LDA run on TiO2(B) in C2/m finished: unit-cell volume (Z = 8) = 278.0 Å³
r2SCAN run on Mn2NiAuSb2 in R3m finished: volume of the conventional unit cell (hexagonal axes, Z = 3) = 350.6 Å³, volume per atom = 19.48 Å³
r2SCAN+rVV10 run on CsRb2Na3I6 in C2/m finished: unit cell volume (Z = 2) = 988.8 Å³
PBEsol run on BaSrHfZrO6 in Pmmm finished: cell volume (10 atoms) = 142.3 Å³
PBE run on ZrWO5 in Pmm2 finished: unit cell volume = 196.3 Å³, number of formula units Z = 2, volume per atom = 14.02 Å³
HISS run on MnB2 in Cmmm (remark: not the ground state; doubtful: it relaxed to a cell whose proportions differ from the given one's by over 8%) finished: unit cell volume = 54.49 Å³, number of formula units Z = 2, volume per atom = 9.081 Å³
PBE+D3(BJ) run on Ge4S5Se3 in Pm finished: unit cell volume = 245.8 Å³, number of atoms in the cell = 12, volume per atom = 20.48 Å³
optB86b-vdW run on GeNb3C3Sn in P3m1 finished: conventional cell volume = 137.2 Å³, number of formula units Z = 1, volume per atom = 17.15 Å³
r2SCAN run on NaLuGe in F-43m finished: cell volume V = 308.5 Å³, number of atoms in the cell = 12
PBEsol run on BiTaO4 in Pnna finished: unit cell volume = 330.2 Å³, number of formula units Z = 4
vdW-DF3-opt2 run on Be2HgSSe2 in Cmc2_1 finished: cell volume V (24 atoms) = 466.7 Å³
PBEsol run on Ga5AlP2As4 in R3 finished: cell volume (hexagonal axes) = 785.2 Å³, number of atoms in the cell = 36
HSE06 run on SrAg2Se2 in P-3m1 finished: cell volume (Z = 1) = 125.1 Å³
PBEsol run on ZrCuSi2 in P4/nmm finished: conventional cell volume (8 atoms) = 120.9 Å³, volume per atom = 15.11 Å³
PBEsol run on LiLaW2O8 in I-4 finished: volume of the unit cell = 315.9 Å³, number of formula units Z = 2
r2SCAN run on Sr2GaO4 in I4/mmm finished: cell volume V = 190.5 Å³, number of formula units Z = 2
r2SCAN+SOC run on Zr6C2O in P-31m finished: conventional cell volume = 151.9 Å³, number of formula units Z = 1
PBEsol run on LiSrBi in P63/mmc finished: unit cell volume (Z = 2) = 171.3 Å³
PBEsol run on Ca4Al3GaAs4O4 in P1 finished: conventional cell volume = 306.1 Å³, number of atoms in the cell = 16
r2SCAN run on Cu2GeSSe2 in Cmc2_1 finished: unit cell volume = 489.6 Å³, number of atoms in the cell = 24, volume per atom = 20.40 Å³
PBE run on NdB4 in P4/mbm finished: volume of the unit cell (20 atoms) = 215.6 Å³, volume per atom = 10.78 Å³
PBE+U run on MnTi3O7 in P21/m finished: unit cell volume = 263.8 Å³, number of atoms in the cell = 22, volume per atom = 11.99 Å³
TPSS run on rock salt SnSe in Fm-3m finished: unit cell volume (Z = 4) = 219.8 Å³
PBEsol run on antifluorite Li2O finished: cell volume (12 atoms) = 96.42 Å³